Calculated properties

| compound | space group | method | remark | result |
|---|---|---|---|---|
| rhombohedral Sn$_2$W$_3$Mo$_3$ | No. 148 | SevenNet-l3i5 (machine-learned potential) | - | volume of the unit cell (hexagonal axes, 48 atoms) 813.7 Å³; volume per atom 16.95 Å³ |
| TiSnO3 | P6322 | DFT-r2SCAN | - | unit cell volume 321.8 Å³; number of formula units Z 4 |
| wurtzite CdSe | P63mc | r2SCAN+rVV10 | - | volume of the conventional unit cell (4 atoms) 113.7 Å³ |
| monoclinic AsSeF | No. 11 | HSE06+D3(BJ) | - | volume of the unit cell 123.2 Å³; number of formula units Z 2 |
| triclinic In$_2$Ni$_2$Na | No. 2 | DFT-HSE06 | - | cell volume 99.56 Å³; number of atoms in the cell 5 |
| tetragonal Mg$_2$BaSb$_2$ | No. 139 | MS2 | - | unit-cell volume (10 atoms) 303.6 Å³ |
| cubic Pd$_2$Si | No. 225 | optB86b-vdW | - | unit cell volume (Z = 4) 185.0 Å³ |
| cubic GaMn$_2$Re | No. 225 | MACE-MPA-0 (machine-learned potential) | - | unit cell volume 209.7 Å³; number of formula units Z 4 |
| HfAuAl | P-6m2 | MACE-MPA-0 (machine-learned potential) | - | unit-cell volume 54.60 Å³; number of atoms in the cell 3 |
| cubic In$_4$AsP$_3$ | No. 215 | PBE+D3(BJ) | - | volume of the conventional unit cell 212.3 Å³; number of formula units Z 1 |
| orthorhombic In$_2$Co$_3$B$_2$ | No. 65 | DFT-HSE06 | doubtful | cell volume (Z = 2) 169.5 Å³ |
| rhombohedral WNb$_3$HfC$_5$ | No. 160 | DFT-PBE | - | conventional cell volume (hexagonal axes, Z = 3) 337.1 Å³ |